Simulation summary

[HSE06 hybrid DFT] hexagonal GeSb2Te4 in R-3m, rhombohedral, inner-shell 3d5/2 electrons of Te atoms: binding energy relative to the valence band maximum = 569.49 eV
[r2SCAN meta-GGA] brannerite-type MgV2O6, inner-shell 1s electrons of O atoms, reference: IrO2, in space group 136: binding energy relative to the valence band maximum = 527.84 eV, BE shift = -2.16 eV, core-level shift in the initial-state approximation = -3.29 eV, final-state contribution to the core-level shift = 1.13 eV
[HSE06 hybrid DFT] spinel Ni2GeO4, inner-shell 2p3/2 electrons of Ni atoms: binding energy relative to the valence band maximum = 851.56 eV
[HSE06 hybrid DFT] Ni3V2O8 in Cmce, V 2p3/2 core level: binding energy relative to the valence band maximum = 514.11 eV
[HSE06 hybrid DFT] rhombohedral BiFeO3 in R3c, Bi 4f7/2 core level: binding energy relative to the valence band maximum = 155.36 eV
[HSE06 hybrid DFT] γ-Mg2GeO4, inner-shell 3d5/2 electrons of Ge atoms: binding energy relative to the valence band maximum = 28.38 eV
[HSE06 hybrid DFT] rhombohedral Sr4IrO6 in R-3c, rhombohedral, inner-shell 4f7/2 electrons of Ir atoms: binding energy relative to the valence band maximum = 60.10 eV
[r2SCAN meta-GGA] rhombohedral Pb2ZrTiO6 in R3m, rhombohedral, inner-shell 4f electrons of Pb atoms, reference: lead, in space group 225: binding energy relative to the valence band maximum = 136.53 eV, BE shift = -0.37 eV, core-level shift in the initial-state approximation = -1.88 eV, final-state contribution to the core-level shift = 1.51 eV
[r2SCAN meta-GGA] chalcopyrite MgSiAs2 in I-42d, tetragonal, inner-shell 2p electrons of Si atoms, reference: silicon, in space group 227: binding energy relative to the valence band maximum = 99.74 eV, BE shift = 0.95 eV, core-level shift in the initial-state approximation = 0.90 eV, final-state contribution to the core-level shift = 0.05 eV
[r2SCAN meta-GGA] trigonal K2BaMnV2O8 in P-3m1, trigonal, inner-shell 2p electrons of K atoms, reference: potassium, in space group 229: binding energy relative to the valence band maximum = 292.02 eV, BE shift = -2.58 eV, core-level shift in the initial-state approximation = -3.75 eV, final-state contribution to the core-level shift = 1.17 eV
[HSE06 hybrid DFT] cubic ZrO2 in Fm-3m, O 1s core level: binding energy relative to the valence band maximum = 526.66 eV
[HSE06 hybrid DFT] tetragonal Ag2MgSnS4 in I-4, tetragonal, inner-shell 2p3/2 electrons of S atoms: binding energy relative to the valence band maximum = 160.50 eV
[r2SCAN meta-GGA] monoclinic Cu2CdGeSe2S2 in C2, monoclinic, inner-shell 2p electrons of Cu atoms, reference: copper, in space group 225: binding energy relative to the valence band maximum = 932.29 eV, BE shift = -0.41 eV, core-level shift in the initial-state approximation = -1.34 eV, final-state contribution to the core-level shift = 0.93 eV
[HSE06 hybrid DFT] wurtzite BeO, inner-shell 1s electrons of Be atoms: binding energy relative to the valence band maximum = 109.54 eV
[r2SCAN meta-GGA] hexagonal Pb5As3O9Cl in P6_3/m, hexagonal, inner-shell 1s electrons of O atoms, reference: IrO2, in space group 136: binding energy relative to the valence band maximum = 528.53 eV, BE shift = -1.47 eV, core-level shift in the initial-state approximation = -2.56 eV, final-state contribution to the core-level shift = 1.09 eV
[r2SCAN meta-GGA] cubic Ga7AlP8 in F-43m, cubic, inner-shell 2p electrons of Al atoms, reference: aluminium, in space group 225: binding energy relative to the valence band maximum = 72.61 eV, BE shift = -0.09 eV, core-level shift in the initial-state approximation = -0.86 eV, final-state contribution to the core-level shift = 0.77 eV